[HSE06] K3Bi5Cu2S10 [No. 58]: theoretical band-gap energy = 1.58 eV